Simulation summary

Q: What does r²SCAN0 give for monoclinic In$_{2}$Ga$_{3}$P$_{4}$Sb (space group Cm) (+2.4% uniaxial strain along [010])?
A: The theoretical minimum direct band gap is 2.308 eV.

Q: What does HISS+SOC give for orthorhombic BeZn$_{2}$Se$_{3}$ (space group Imm2) (on the lattice of BeZn2S3)?
A: The theoretical minimum direct band gap is 3.874 eV.

Q: What does PBEsol give for tetragonal Tl$_{2}$CdZnF$_{6}$ (space group P4/mmm)?
A: The theoretical minimum direct band gap is 3.805 eV.

Q: What does rSCAN give for ZrSi2C3 (space group Imm2)?
A: The theoretical minimum direct band gap is 0.606 eV.

Task: estimate the HSE06 result for PbHgSSe (space group P3m1).
Answer: theoretical minimum direct band gap 1.592 eV

Q: What does PBEsol give for trigonal CsK$_{2}$ScP$_{2}$O$_{8}$ (space group P$\bar{3}$m1) (+2.4% uniaxial strain along [11-20], other dimensions held)?
A: The theoretical minimum direct band gap is 4.179 eV.

Q: What does HSE06@PBE give for the rhombohedral Li$_{2}$HCl (11$\bar{2}$0) surface (space group R$\bar{3}$m) (15.0 Å film)?
A: The theoretical minimum direct band gap is 4.836 eV.

Task: estimate the HSEsol result for GeAs2Te4 (space group R-3m) (+1% biaxial strain in the (0001) plane).
Answer: theoretical minimum direct band gap 0.452 eV

Q: What does PBEsol+D3(BJ) give for HgCd3S4 (space group R3m)?
A: The theoretical minimum direct band gap is 0.601 eV.

Task: estimate the r2SCAN result for tetragonal In$_{3}$Ga$_{2}$P$_{4}$As (space group I$\bar{4}$m2) (at 6 GPa).
Answer: theoretical minimum direct band gap 1.386 eV

Task: estimate the HSE06 result for hexagonal CsMgI$_{3}$ (space group P6$_{3}$/mmc).
Answer: theoretical minimum direct band gap 4.122 eV
As measured, it has a band gap of 4.8 eV (CsNiCl3 type, approximate value).

Q: What does MS-B86bl give for cubic Sb$_{4}$SiSe$_{8}$ (space group F$\bar{4}$3m)?
A: The theoretical minimum direct band gap is 1.238 eV.